Computed values

DFT (r2SCAN) gives AcInO3 (space group P63cm) a magnetic moment of 0.00 μB/formula unit.